Computed values

| Formula | Symmetry | System | Functional | Result |
|---|---|---|---|---|
| monoclinic In2Li2GeS6 | Cc | electrons in the conduction band | HSE06 with spin–orbit coupling | Seebeck coefficient at 600 K (doping 1e+18 per cm³) -479 μV/K; Seebeck coefficient at 600 K (doping 1e+19 per cm³) -284 μV/K; Seebeck coefficient at 600 K (doping 1e+20 per cm³) -117 μV/K |
| orthorhombic BaBe2B2O6 | Fddd | positive charge carriers (holes) | HSE06 with spin–orbit coupling | Seebeck coefficient at 600 K (doping 1e+18 per cm³) 761 μV/K; Seebeck coefficient at 600 K (doping 1e+19 per cm³) 563 μV/K; Seebeck coefficient at 600 K (doping 1e+20 per cm³) 366 μV/K; Seebeck coefficient at 600 K (doping 1e+21 per cm³) 181 μV/K |
| monoclinic TiSe2O6 | P21/c | electrons in the conduction band | HSE06 with spin–orbit coupling | Seebeck coefficient at 600 K (doping 1e+18 per cm³) -751 μV/K; Seebeck coefficient at 600 K (doping 1e+19 per cm³) -552 μV/K; Seebeck coefficient at 600 K (doping 1e+20 per cm³) -356 μV/K; Seebeck coefficient at 600 K (doping 1e+21 per cm³) -168 μV/K |
| monoclinic Y2Ba2O5 | C2/m | positive charge carriers (holes) | r2SCAN with spin–orbit coupling | Seebeck coefficient at 600 K (doping 1e+18 per cm³) 702 μV/K; Seebeck coefficient at 600 K (doping 1e+19 per cm³) 504 μV/K; Seebeck coefficient at 600 K (doping 1e+20 per cm³) 308 μV/K; Seebeck coefficient at 600 K (doping 1e+21 per cm³) 128 μV/K |